Calculated properties

TaHf2Se3Te3 in No. 156, -3% biaxial strain in the (0001) plane by HSE06+D3(BJ) → calculated band gap 0.00 eV
Mg3BN3 in P63/m by r2SCAN meta-GGA (remark: without LO-TO splitting) → top optical phonon 1002 cm-1
ZrAuTe2 in No. 38 by r²SCAN+rVV10 → field gradient Vzz (Zr) -2.26 ×10²¹ V/m², field gradient's asymmetry (Zr) 0.95, quadrupole coupling size (Zr) 9.63 MHz, highest NQR line (Zr) 2.57 MHz
TlCeP2Se6 in P21/c by r²SCAN+rVV10 → energy above hull 0.0 meV/atom, cohesive energy 3.79 eV/atom, density 5.50 g/cm³, formation energy with spin-orbit coupling -0.769 eV/atom
Tc2KCs3O8 in No. 12 by r2SCAN meta-GGA → magnetisation 0.077 T
ErSi in Cmcm by optB88-vdW → energy of formation -0.80 eV/atom
NaZnSb in P4/nmm, +1.5% biaxial strain in the (001) plane by DFT (PBEsol) → density of states within about 0.2 eV of the Fermi level 0.142 states/eV per atom, energy relative to the unstrained cell 2.069 meV/atom, mean in-plane stress, positive in tension 1.010 GPa
ZrAlBa2S5 in No. 36 by r²SCAN+rVV10 → spin polarisation of current 9 %
CaNF in C2/m by r2SCAN meta-GGA → largest atomic moment 0.28 μB, magnetisation 0.00 T, lead of parallel spins over the best other order -93 meV per magnetic atom
Rb3C6F2 in No. 166 by r2SCAN meta-GGA → volume 16.8 Å³/atom
interface of CdTe with Hg0.6875Cd0.3125Te grown on CdTe(001) by HSE06 + SOC → electron barrier from the first layer into the second -0.823 eV, hole barrier from the first layer into the second -0.338 eV, calculated first layer's gap 1.266 eV, calculated second layer's gap 0.105 eV
RuLuNaH6 in No. 216 by HLE16 → mean electronic relative permittivity 4.866, long-wavelength refractive index (mean over directions) 2.206, birefringence (extraordinary less ordinary index) 0.000
Pt4Sr2GeSb3 in No. 115 by r2SCAN meta-GGA → density 10.3 g/cm³
YMgIn in P-62m by r²SCAN + SOC (remark: The undoped crystal's own electrons and holes change the coefficient by 10 μV/K or more up to 10²⁰ per cm³ at 300 K, up to 10²¹ at 600 K and up to 10²¹ at 900 K, and the second set's often at heavier doping and lower temperature too. Those values, of which some even have their sign reversed, hang on the overlap, and on giving electrons and holes the same relaxation time. r2SCAN can close a real gap. HSE06 gives these bands no gap) → undoped Seebeck coefficient (a, 300 K) -2 μV/K, undoped Seebeck coefficient (a, 600 K) -10 μV/K, undoped Seebeck coefficient (a, 900 K) -15 μV/K, undoped Seebeck coefficient (c, 300 K) -22 μV/K, undoped Seebeck coefficient (c, 600 K) -35 μV/K, undoped Seebeck coefficient (c, 900 K) -31 μV/K
defect chalcopyrite In2HgTe4 by revPBE+D3 → energy of formation -0.21 eV/atom
TaScC in No. 59 by r2SCAN meta-GGA → volume 15.4 Å³/atom
Ga4AgCoSc2 in No. 38 by r2SCAN meta-GGA → net moment 0.00 μB/atom
strontium orthoborate in No. 167 by r2SCAN meta-GGA → highest polar longitudinal frequency 1329 cm-1
CuTi3N2 in P63/mmc by a learned potential, on slabs that it relaxed and DFT didn't → mean surface energy of the equilibrium shape, from slabs that a learned potential relaxed and DFT didn't 2.09 J/m², share of the equilibrium shape on its main form of face, from slabs that a learned potential relaxed and DFT didn't 48 %, flatness of the equilibrium shape, from slabs that a learned potential relaxed and DFT didn't 1, elongation of the equilibrium shape, from slabs that a learned potential relaxed and DFT didn't 1.08, sphericity of the equilibrium shape, from slabs that a learned potential relaxed and DFT didn't 0.93
Sn2AuNiSr in No. 129 by r2SCAN meta-GGA → calculated band gap 0.00 eV
MgCsH2F in No. 123 by PET-MAD-S 1.6+D3(BJ) (machine-learned potential) → shear modulus (Hill average) 36.24 GPa, Young's modulus (Hill average) 86.20 GPa, elastic constant C11 67.46 GPa, elastic constant C12 31.83 GPa, elastic constant C13 30.15 GPa, elastic constant C33 103.4 GPa
IrLa2CaO6 in No. 15 by r2SCAN meta-GGA → density 6.87 g/cm³, energy above competing phases 80 meV/atom, cohesive energy 6.14 eV/atom
GaRuMo6 in No. 200 by r2SCAN meta-GGA → interband ε2 (3 eV) 25, interband ε2 (5 eV) 14
Cs3InCl6 in R-3 by DFT (PBEsol) → volume 36.0 Å³/atom
Cd2CuCs3Cl9 in No. 164 by r²SCAN+rVV10 → nearest neighbours (Cu–Cl) 2.44 Å, nearest neighbours (Cd–Cl) 2.61 Å, nearest neighbours (Cs–Cl) 3.60 Å
trigonal selenium by rev-vdW-DF2 (remark: doubtful: it relaxed to a cell whose proportions differ from the given one's by over 8%) → hole mass (harmonic mean over directions) 0.251 m_e, median energy of the optical transitions 2.289 eV; vs experimental value: hole mass = 1.4 m_e (trigonal, density-of-states)
Ti2AlC(0001) contact on ZnGa2O4(111) by r²SCAN+rVV10 with HSE06 band edges (remark: this method failed a lab check: a barrier's change between two metals on one substrate) → electron barrier -0.175 eV, hole barrier 4.59 eV
ScAgSrSe2S in No. 63 by r2SCAN meta-GGA → band centre from the valence band top (filled shells, S 3p) -3.07 eV
Sn2GaRh5 in No. 55 by r2SCAN meta-GGA → colour CIELAB (L*) 82, colour CIELAB (a*) 0.00, colour CIELAB (b*) 6, colour CIELAB (C*) 6
strontium metaborate in No. 60, electron transport by r²SCAN + SOC → Seebeck coefficient at 600 K (doping 1e+18 per cm³) -504 μV/K, Seebeck coefficient at 600 K (doping 1e+19 per cm³) -308 μV/K, Seebeck coefficient at 600 K (doping 1e+20 per cm³) -132 μV/K
a-Ge0.22Sb0.31Se0.47 by r²SCAN+rVV10 (remark: a learned potential made the glass; this method failed its lab check; its conductivities tend to be low) → Allen-Feldman thermal conductivity (100 K) 0.147 W/(m K), Allen-Feldman thermal conductivity (150 K) 0.155 W/(m K), Allen-Feldman thermal conductivity (200 K) 0.158 W/(m K), Allen-Feldman thermal conductivity (250 K) 0.160 W/(m K), Allen-Feldman thermal conductivity (400 K) 0.162 W/(m K), Allen-Feldman thermal conductivity (500 K) 0.162 W/(m K)
TiZr2Pb3O9 in No. 8, hole transport by r²SCAN + SOC → Seebeck coefficient at 600 K (doping 1e+18 per cm³) 619 μV/K, Seebeck coefficient at 600 K (doping 1e+19 per cm³) 422 μV/K, Seebeck coefficient at 600 K (doping 1e+20 per cm³) 242 μV/K, Seebeck coefficient at 600 K (doping 1e+21 per cm³) 104 μV/K